{"formula": "strontium platinum aluminum germanide (Sr2Pt4AlGe3)", "sg": "P-4m2, tetragonal", "xc": "r2SCAN meta-GGA", "interband part of Im ε(ω) at a photon energy of 3 eV": 6.8, "interband part of Im ε(ω) at a photon energy of 5 eV": 5.6}
{"formula": "Ru-Al compound Ru5Al6", "sg": "Immm, orthorhombic", "xc": "r2SCAN meta-GGA", "interband part of Im ε(ω) at a photon energy of 3 eV": 9.9, "interband part of Im ε(ω) at a photon energy of 5 eV": 5.1}
{"formula": "niobium iridium silicide (NbIrSi)", "sg": "P2_1/m, monoclinic", "xc": "r2SCAN meta-GGA", "interband part of Im ε(ω) at a photon energy of 0.5 eV": 39, "interband part of Im ε(ω) at a photon energy of 0.75 eV": 27, "interband part of Im ε(ω) at a photon energy of 1 eV": 26, "interband part of Im ε(ω) at a photon energy of 1.25 eV": 27, "interband part of Im ε(ω) at a photon energy of 1.5 eV": 32, "interband part of Im ε(ω) at a photon energy of 2 eV": 30}
{"formula": "Fe-Co compound Fe6Co", "sg": "R-3, rhombohedral", "xc": "r2SCAN meta-GGA", "interband part of Im ε(ω) at a photon energy of 3 eV": 15, "interband part of Im ε(ω) at a photon energy of 5 eV": 6.0}
{"formula": "Rh-Pt-Al compound RhPt2Al3", "sg": "P4/mmm, tetragonal", "xc": "r2SCAN meta-GGA", "interband part of Im ε(ω) at a photon energy of 0.5 eV": 99, "interband part of Im ε(ω) at a photon energy of 0.75 eV": 46, "interband part of Im ε(ω) at a photon energy of 1 eV": 17, "interband part of Im ε(ω) at a photon energy of 1.25 eV": 10, "interband part of Im ε(ω) at a photon energy of 1.5 eV": 8.3, "interband part of Im ε(ω) at a photon energy of 2 eV": 7.1}
{"formula": "Sc5PtCu2", "sg": "I4/mcm", "xc": "r2SCAN meta-GGA", "interband part of Im ε(ω) at a photon energy of 3 eV": 8.3, "interband part of Im ε(ω) at a photon energy of 5 eV": 7.3}
{"formula": "La2AgC", "sg": "Cmcm", "xc": "r2SCAN meta-GGA", "interband part of Im ε(ω) at a photon energy of 3 eV": 10, "interband part of Im ε(ω) at a photon energy of 5 eV": 5.2}
{"formula": "La-Pt-Au-Ga compound La2PtAu3Ga4", "sg": "P-4m2, tetragonal", "xc": "r2SCAN meta-GGA", "interband part of Im ε(ω) at a photon energy of 3 eV": 7.6, "interband part of Im ε(ω) at a photon energy of 5 eV": 7.6}
{"formula": "Hf3Ru2Zn", "sg": "P4/mmm", "xc": "r2SCAN meta-GGA", "interband part of Im ε(ω) at a photon energy of 3 eV": 15, "interband part of Im ε(ω) at a photon energy of 5 eV": 13}
{"formula": "lanthanum iridium chloride (La2IrCl)", "sg": "R-3m, rhombohedral", "xc": "r2SCAN+rVV10", "interband part of Im ε(ω) at a photon energy of 0.5 eV": 37, "interband part of Im ε(ω) at a photon energy of 0.75 eV": 25, "interband part of Im ε(ω) at a photon energy of 1 eV": 12, "interband part of Im ε(ω) at a photon energy of 1.25 eV": 6.9, "interband part of Im ε(ω) at a photon energy of 1.5 eV": 5.7, "interband part of Im ε(ω) at a photon energy of 2 eV": 5.3}
{"formula": "thulium rhenium carbide (Tm2ReC2)", "sg": "Pnma, orthorhombic", "xc": "r2SCAN meta-GGA", "interband part of Im ε(ω) at a photon energy of 3 eV": 12, "interband part of Im ε(ω) at a photon energy of 5 eV": 6.6}
{"formula": "V-W-Mo compound VWMo6", "sg": "Cmmm, orthorhombic", "xc": "r2SCAN meta-GGA", "interband part of Im ε(ω) at a photon energy of 0.5 eV": 24, "interband part of Im ε(ω) at a photon energy of 0.75 eV": 22, "interband part of Im ε(ω) at a photon energy of 1 eV": 27, "interband part of Im ε(ω) at a photon energy of 1.25 eV": 31, "interband part of Im ε(ω) at a photon energy of 1.5 eV": 32, "interband part of Im ε(ω) at a photon energy of 2 eV": 27}
{"formula": "Zn-In-Ga compound Zn2InGa2", "sg": "I4/mmm, tetragonal", "xc": "r2SCAN meta-GGA", "interband part of Im ε(ω) at a photon energy of 3 eV": 9.1, "interband part of Im ε(ω) at a photon energy of 5 eV": 1.9}
{"formula": "Ta-Nb-Ni compound Ta2Nb5Ni6", "sg": "R-3m, rhombohedral", "xc": "r2SCAN meta-GGA", "interband part of Im ε(ω) at a photon energy of 0.5 eV": 136, "interband part of Im ε(ω) at a photon energy of 0.75 eV": 100, "interband part of Im ε(ω) at a photon energy of 1 eV": 59, "interband part of Im ε(ω) at a photon energy of 1.25 eV": 43, "interband part of Im ε(ω) at a photon energy of 1.5 eV": 35, "interband part of Im ε(ω) at a photon energy of 2 eV": 24}
{"formula": "Ba-Pd-In compound BaPd6In12", "sg": "R-3m, rhombohedral", "xc": "r2SCAN meta-GGA", "interband part of Im ε(ω) at a photon energy of 3 eV": 8.8, "interband part of Im ε(ω) at a photon energy of 5 eV": 5.0}
{"formula": "titanium niobium phosphide (TiNbP2)", "sg": "P-3m1, trigonal", "xc": "r2SCAN meta-GGA", "interband part of Im ε(ω) at a photon energy of 0.5 eV": 67, "interband part of Im ε(ω) at a photon energy of 0.75 eV": 34, "interband part of Im ε(ω) at a photon energy of 1 eV": 30, "interband part of Im ε(ω) at a photon energy of 1.25 eV": 28, "interband part of Im ε(ω) at a photon energy of 1.5 eV": 27, "interband part of Im ε(ω) at a photon energy of 2 eV": 20}